DFT results

Crystal  Symmetry  System  Functional  Remark  Formation energy with Fermi level in mid gap [eV]
Hf2ON2  I4/mmm  C substituting for O, growth conditions most conducive to defect formation  r2SCAN with HSE06 band edges  -  4.21
Ge3SiO8  P3221  P substituting for Si, growth conditions most conducive to defect formation  r2SCAN with HSE06 band edges  further charges may be stable  -0.84
Ga2TeS2  I41md  interstitial Te, in the growth that favours it most  r2SCAN+rVV10 with HSE06 band edges  further charges may be stable  1.53
SrTiN2  P4/nmm  interstitial H, in the growth that favours it most  r2SCAN with HSE06 band edges  -  0.38
Zn2TeS  Cm  N substituting for Te, Wyckoff position 2a at (0.43, 0, 0.79), chemical potentials most favourable to the defect  r2SCAN with HSE06 band edges  -  1.62
wurtzite BeSe  P63mc  N substituting for Se, growth conditions most conducive to defect formation  r2SCAN with HSE06 band edges  -  0.59
Li4Ca(BO3)2  Pnnm  Be substituting for B, growth conditions most conducive to defect formation  r2SCAN with HSE06 band edges  -  -0.10
LaCuHf2N4  Cmcm  Hf antisite on the Cu site, equilibrated with the crystal's decomposition phases  r2SCAN with HSE06 band edges  further charges may be stable  2.26
Sc2TeO6  P42/mnm  Sc antisite on the Te site, growth conditions most conducive to defect formation  r2SCAN with HSE06 band edges  -  3.04
LaPS  Pnma  Br substituting for S, Wyckoff 4c, x = 0.01, y = 0.25, z = 0.31, in the chemical potential limit that most favors the defect  r2SCAN with HSE06 band edges  further charges may be stable  -0.20
SrIn2Se4  Fddd  interstitial Se, in the growth that favours it most  r2SCAN+rVV10 with HSE06 band edges  further charges may be stable  0.90
BaSr4Ti5O15  P4/mmm  O-site vacancy, 2h site at (0.5, 0.5, 0.2), under the most favorable growth conditions for the defect  r2SCAN with HSE06 band edges  further charges may be stable; The perfect crystal gains by a distortion that a defect or a carrier set off in another calculation, so it is probably unstable at 0 K, and these numbers are for the undistorted form  -3.30
WO3  P21/c  Mg interstitial, growth conditions most conducive to defect formation  r2SCAN with HSE06 band edges  further charges may be stable  -1.59
CaCuP  P63/mmc  Cu-site vacancy, growth conditions most conducive to defect formation  r2SCAN with HSE06 band edges  -  -0.25
spinel ZnRh2O4  -  Cl substituting for O, growth conditions most conducive to defect formation  r2SCAN with HSE06 band edges  -  2.13
La4Al2O9  P21/c  Cl substituting for O, lattice site 4e (0.43, 0, 0.11), growth environment where the defect forms most readily  r2SCAN with HSE06 band edges  further charges may be stable  0.19
TiSnO3  P21/m  Al substituting for Ti, growth conditions most conducive to defect formation  r2SCAN+rVV10 with HSE06 band edges  -  0.13
In2AlN3  Cmc21  Al-site vacancy, equilibrated with the crystal's decomposition phases  r2SCAN with HSE06 band edges  further charges may be stable  5.04
beta-NaGaO2  -  Na antisite on the Ga site, growth conditions most conducive to defect formation  r2SCAN with HSE06 band edges  -  2.55
CdS  P63mc  Y substituting for Cd, Wyckoff position 2a at (0, 0, 0), chemical potentials most favourable to the defect  r2SCAN+rVV10 with HSE06 band edges  -  0.27
Cs2C2O4  P21/c  N substituting for O, lattice site 4e (0.23, 0.05, 0.33), growth environment where the defect forms most readily  r2SCAN with HSE06 band edges  -  2.78
ZnGaAlO4  Imma  Li substituting for Zn, growth conditions most conducive to defect formation  r2SCAN with HSE06 band edges  further charges may be stable  0.58
InGa2Sb3  Cc  Ga vacancy, site 4a at 0.5 0.25 1.0, in the growth that favours it most  r2SCAN+rVV10 with HSE06 band edges  further charges may be stable  1.87
GeIrSe  P21  N substituting for Se, Wyckoff position 2a at (0.34, 0.26, 0.94), chemical potentials most favourable to the defect  r2SCAN with HSE06 band edges  further charges may be stable  3.27
Ba4MgSi2N6  Fddd  Mg-site vacancy, growth conditions most conducive to defect formation  r2SCAN with HSE06 band edges  -  3.13
Ge(SO3)2  P21/c  O-site vacancy, lattice site 4e (0.28, 0.17, 0.97), growth environment where the defect forms most readily  r2SCAN with HSE06 band edges  -  1.85
In4Sn3O12  P1  Sn antisite on the In site, Wyckoff position 1a at (0.53, 0.29, 0.18), chemical potentials most favourable to the defect  r2SCAN with HSE06 band edges  further charges may be stable; Its formation energy is below zero at every Fermi level, so either the crystal takes up this defect in bulk, or a competing phase that would limit it isn't listed  -1.73
2H-WSe2  -  Rh substituting for W, growth conditions most conducive to defect formation  r2SCAN+rVV10 with HSE06 band edges  -  2.58
BiSbTe3  P2/m  Te antisite on the Sb site, growth conditions most conducive to defect formation  r2SCAN+rVV10 with HSE06 band edges  further charges may be stable  0.59
delafossite AgInO2  R-3m  Pm on Ag's site, in equilibrium with the phases into which the crystal would decompose  r2SCAN with HSE06 band edges  further charges may be stable  2.96
Cu2ZnSiSe2S2  C2  S on Se's site, in the growth that favours it most  r2SCAN with HSE06 band edges  -  0.03
Sr3Mg2Cu2As4  P-3m1  Cu vacancy, in the growth that favours it most  r2SCAN with HSE06 band edges  -  -0.33